DFT results

Fr2TlInCl6 in Fm-3m
functional: PET-MAD-S 1.6+D3(BJ) (machine-learned potential)
remark: without LO-TO splitting
top optical phonon: 271 cm-1

SrCa$_3$Ni in Pm$\bar{3}$m
functional: r2SCAN
site moments (Sr): 0.10 μB
site moments (Ni): 0.25 μB

Cu$_2$CdSnTeSe$_3$ in Cm, hydrogen interstitial defect, defect formation energy minimized over growth conditions
functional: r2SCAN+rVV10 with HSE06 band edges
remark: further charges may be stable
formation energy with Fermi level in mid gap: 1.47 eV

YMg$_4$Co in Pmma
functional: r2SCAN
states at the Fermi level: 0.41 per eV per atom

Cs$_2$CuRuCl$_6$ in P$\bar{3}$m1
functional: r2SCAN+rVV10
field gradient Vzz (Cs): 3.31 ×10²¹ V/m²
field gradient's asymmetry (Cs): 0.00
quadrupole coupling size (Cs): 0.274 MHz
highest NQR line (Cs): 0.059 MHz
field gradient Vzz (Cu): 7.37 ×10²¹ V/m²
field gradient's asymmetry (Cu): 0.00

Ag$_2$HgGeSSe$_3$ in Cm
functional: PET-MAD-S 1.6+D3(BJ) (machine-learned potential)
bulk modulus: 44 GPa

Fm-3m GeTe(110) on P3221 SiO2(01-11)
functional: r2SCAN+rVV10 with HSE06 band edges
valence offset (film less substrate): 4.34 eV
conduction offset (film less substrate): -3.25 eV

a-Y$_{40}$O$_{60}$, germanium-for-yttrium substitution, avg. over sites, E$_F$ = 0 at the VBM, references Ge (elemental) and Y (hcp, A3)
functional: r2SCAN
remark: the same calculation in HSE06 failed its lab check; a learned potential made the glass
formation energy (charge +1): 3.57 eV
formation energy (charge 0): 6.60 eV
formation energy (charge -1): 8.13 eV

BaCuTe2 in P4/nmm, (111) surface
functional: r2SCAN
work function: 4.50 eV

BaCo2(PO4)2 in P-3
functional: r2SCAN+U
remark: has imaginary modes; without LO-TO splitting
top optical phonon: 1197 cm-1

CoAsO$_4$ in Imma
functional: r2SCAN+U
quadrupole coupling size (As): 80.5 MHz
highest NQR line (As): 41.6 MHz

GdFe6Sn6 in Cmcm
functional: r2SCAN
sizes of spin moments (with spin-orbit coupling, Gd): 7.22 μB
sizes of spin moments (with spin-orbit coupling, Fe): 2.73 μB
net spin moment (with spin-orbit coupling): 7.47 μB per formula unit

YPt$_6$In in P4/mmm
functional: r2SCAN
states at the Fermi level per eV per atom of its element (Y 4d): 0.15
states at the Fermi level per eV per atom of its element (Pt 5d): 0.82
states at the Fermi level per eV per atom of its element (In 5s): 0.022
states at the Fermi level per eV per atom of its element (In 5p): 0.17

Ca$_5$As$_2$OS in Cmc2$_1$
functional: r2SCAN
bulk modulus: 43 GPa

SrYZn$_4$ in Immm
functional: HSE06
lowest optical phonon at the zone centre (negative if imaginary): -39.28 cm⁻¹

CaY$_{14}$HfON$_{15}$ in Imm2
functional: r2SCAN+rVV10
surface energy of the lowest termination of the easiest face: 1.89 J/m²